At the r2SCAN + spin-orbit coupling level, holes in Ba₂GaGeN (No. 11) (remark: The undoped crystal's own electrons and holes change the coefficient by 10 μV/K or more up to 10¹⁹ per cm³ at 300 K, up to 10²⁰ at 600 K and up to 10²⁰ at 900 K, and the second set's often at heavier doping and lower temperature too. Those values hang on the gap, and on giving electrons and holes the same relaxation time. r2SCAN usually makes a gap too narrow. HSE06 gives these bands a gap of 0.37 eV) shows a Seebeck coefficient at 300 K (doping 1e+18 per cm³) of 176 μV/K, a Seebeck coefficient at 300 K (doping 1e+19 per cm³) of 265 μV/K, a Seebeck coefficient at 300 K (doping 1e+20 per cm³) of 108 μV/K and a Seebeck coefficient at 300 K (doping 1e+21 per cm³) of 26 μV/K. In experiments on unstrained Mn3Si (Heusler type, Fm-3m), the ordered moment is 0.2 μB (for Mn, Mn II site, approximate). According to DFT-r2SCAN, manganese silicide (Mn₃Si) (No. 225) (ε_biax = -0.5% in the (001) plane) has a density of states within about 0.2 eV of the Fermi level of 0.583 states/eV per atom, a mean Fermi velocity of 2.545 10⁵ m/s, a spin polarisation near the Fermi level of 58.95 % and a largest spin moment on one atom of 2.842 μB. According to r2SCAN+rVV10 with HSE06 band edges, a ZnTe(110)/GeSe(001) junction has a valence offset (film less substrate) of -0.44 eV and a conduction offset (film less substrate) of 0.26 eV. At the r2SCAN+rVV10 level, C₁₅H₁₁BrN₂O (No. 2) shows an electrons per atom (filled shells, C 2p) of 2.7, a band centre from the valence band top (filled shells, C 2p) of -4.86 eV, an electrons per atom (filled shells, H 1s) of 0.7, a band centre from the valence band top (filled shells, H 1s) of -5.63 eV, an electrons per atom (filled shells, O 2p) of 4.7 and a band centre from the valence band top (filled shells, O 2p) of -3.29 eV.